Calculated properties

* SrMnC (P4/nmm, No. 129): r²SCAN + spin-orbit coupling magnetocrystalline anisotropy coefficient 1.35 MJ/m³, MAE 0.46 meV per magnetic atom
* Cr₂FeIrN (Pmm2, No. 25): r²SCAN + spin-orbit coupling magnetocrystalline anisotropy coefficient 3.02 MJ/m³, MAE 0.37 meV per magnetic atom
* CoPt₃ (C2/m, No. 12): r²SCAN + spin-orbit coupling magnetocrystalline anisotropy coefficient 0.59 MJ/m³, MAE 0.21 meV per magnetic atom, magnetic anisotropy field HK 2.4 T, magnetic hardness parameter 1.41, theoretical maximum energy product 75 kJ/m³, spin magnetization 0.61 T; vs measured: CoPt3 (Pm-3m): saturation magnetisation 0.377 T; CoPt3 (phase not stated): magnetic anisotropy constant 0.38 MJ/m³ (uniaxial perpendicular Ku, polycrystalline MBE film grown on silica at 300 C)
* 3R-CuFeO₂: r²SCAN + spin-orbit coupling magnetocrystalline anisotropy coefficient 0.78 MJ/m³, MAE 0.22 meV per magnetic atom
* HfMnSb₂ (P3̄m1, No. 164): r²SCAN + spin-orbit coupling magnetocrystalline anisotropy coefficient -3.44 MJ/m³, MAE -2.0 meV per magnetic atom, spin magnetization 0.53 T
* MnTi₃S₆ (P3̄1c, No. 163): r²SCAN + spin-orbit coupling magnetocrystalline anisotropy coefficient -0.18 MJ/m³, MAE -0.21 meV per magnetic atom, spin magnetization 0.20 T
* Na₂Mn(AsO₄)(CO₃) (P2₁/m, No. 11): r²SCAN + spin-orbit coupling magnetocrystalline anisotropy coefficient 0.43 MJ/m³, MAE 0.43 meV per magnetic atom, magnetic anisotropy field HK 3.7 T, magnetic hardness parameter 2.52, theoretical maximum energy product 17 kJ/m³, spin magnetization 0.29 T
* CdFe₂I₂Br₆ (P3̄, No. 147): r²SCAN + spin-orbit coupling magnetocrystalline anisotropy coefficient -3.00 MJ/m³, MAE -3.6 meV per magnetic atom
* Suzuki phase Na₆MnCl₈: r²SCAN + spin-orbit coupling magnetocrystalline anisotropy coefficient -0.0059 MJ/m³, MAE -0.013 meV per magnetic atom
* Fe₂AlO₄ (I4̄m2, No. 119): r²SCAN + spin-orbit coupling magnetocrystalline anisotropy coefficient 0.99 MJ/m³, MAE 0.22 meV per magnetic atom
* Ni₆Rh₅Pt (Immm, No. 71): r²SCAN + spin-orbit coupling magnetocrystalline anisotropy coefficient 3.11 MJ/m³, MAE 0.27 meV per magnetic atom, magnetic anisotropy field HK 9.6 T, magnetic hardness parameter 2.42, theoretical maximum energy product 132 kJ/m³, spin magnetization 0.82 T
* MnTi4N5 (I4/m): r²SCAN + spin-orbit coupling magnetocrystalline anisotropy coefficient 0.12 MJ/m³, MAE 0.071 meV per magnetic atom
* CrSnSe2 (R-3m): r²SCAN + spin-orbit coupling magnetocrystalline anisotropy coefficient 0.47 MJ/m³, MAE 0.28 meV per magnetic atom
* LaCrGa₅ (P4/mmm, No. 123): r²SCAN + spin-orbit coupling magnetocrystalline anisotropy coefficient 0.39 MJ/m³, MAE 0.34 meV per magnetic atom
* TlCaMnCl₅ (C2/c, No. 15): r²SCAN + spin-orbit coupling magnetocrystalline anisotropy coefficient 0.022 MJ/m³, MAE 0.031 meV per magnetic atom
* CoPd₃ (Imm2, No. 44): r²SCAN + spin-orbit coupling magnetocrystalline anisotropy coefficient 0.54 MJ/m³, MAE 0.19 meV per magnetic atom, magnetic hardness parameter 1.31, theoretical maximum energy product 79 kJ/m³, spin magnetization 0.63 T; vs measured: Co0.25Pd0.75 (alloy, Fm-3m): magnetic anisotropy constant 0.07 MJ/m³ (perpendicular film anisotropy Ku = MsHk/2, 50 nm sputtered film on MgO seed, nominal composition, approximate); CoPd3 (phase not stated): saturation moment per atom 0.84 μB
* La₅Co₂Te (I4/mcm, No. 140): r²SCAN + spin-orbit coupling magnetocrystalline anisotropy coefficient 0.41 MJ/m³, MAE 0.29 meV per magnetic atom
* V7Ru5 (Cmmm): r²SCAN + spin-orbit coupling magnetocrystalline anisotropy coefficient 0.049 MJ/m³, MAE 0.0070 meV per magnetic atom, spin magnetization 0.15 T
* ZrMnZn₁₇ (R3m, No. 160): r²SCAN + spin-orbit coupling magnetocrystalline anisotropy coefficient -0.020 MJ/m³, MAE -0.035 meV per magnetic atom, spin magnetization 0.17 T
* Hf₄Fe₃Ni (Pmmm, No. 47): r²SCAN + spin-orbit coupling magnetocrystalline anisotropy coefficient 0.92 MJ/m³, MAE 0.24 meV per magnetic atom, spin magnetization 0.18 T
* VCr₂PtN (P4/mmm, No. 123): r²SCAN + spin-orbit coupling magnetocrystalline anisotropy coefficient -4.69 MJ/m³, MAE -0.88 meV per magnetic atom
* Sr₂MnAsO₆ (I4/m, No. 87): r²SCAN + spin-orbit coupling magnetocrystalline anisotropy coefficient 0.87 MJ/m³, MAE 0.62 meV per magnetic atom, magnetic anisotropy field HK 5.4 T, magnetic hardness parameter 2.57, theoretical maximum energy product 33 kJ/m³, spin magnetization 0.41 T
* YInVCl₆ (P3̄1c, No. 163): r²SCAN + spin-orbit coupling magnetocrystalline anisotropy coefficient -0.0095 MJ/m³
* MnIr₂Ga₄ (R3̄m, No. 166): r²SCAN + spin-orbit coupling magnetocrystalline anisotropy coefficient -2.11 MJ/m³, MAE -1.4 meV per magnetic atom, spin magnetization 0.38 T
* C₁₈H₂₀MnN₄O₈ (P1̄, No. 2): r²SCAN + spin-orbit coupling magnetocrystalline anisotropy coefficient 0.010 MJ/m³, MAE 0.030 meV per magnetic atom, spin magnetization 0.13 T
* Mn₂PtSe₆ (C2/m, No. 12): r²SCAN + spin-orbit coupling magnetocrystalline anisotropy coefficient 0.25 MJ/m³, MAE 0.16 meV per magnetic atom
* Pt2CoGa (P4/mmm): r²SCAN + spin-orbit coupling magnetocrystalline anisotropy coefficient 8.73 MJ/m³, MAE 3.1 meV per magnetic atom
* LaMoMnSi₂ (I4̄m2, No. 119): r²SCAN + spin-orbit coupling magnetocrystalline anisotropy coefficient 1.57 MJ/m³, MAE 0.92 meV per magnetic atom, magnetic anisotropy field HK 15 T, magnetic hardness parameter 5.36, theoretical maximum energy product 14 kJ/m³, spin magnetization 0.26 T
* Y₂CoNiZn (Imm2, No. 44): r²SCAN + spin-orbit coupling magnetocrystalline anisotropy coefficient 0.15 MJ/m³
* Ba₃MnRu₂O₉ (P3̄m1, No. 164): r²SCAN + spin-orbit coupling magnetocrystalline anisotropy coefficient 0.51 MJ/m³, MAE 0.21 meV per magnetic atom
* Fe₆CoRh₅ (Immm, No. 71): r²SCAN + spin-orbit coupling magnetocrystalline anisotropy coefficient 0.036 MJ/m³, MAE 0.0051 meV per magnetic atom, spin magnetization 1.98 T
* Y₂Co₂Sn (C2/c, No. 15): r²SCAN + spin-orbit coupling magnetocrystalline anisotropy coefficient 0.88 MJ/m³, MAE 0.28 meV per magnetic atom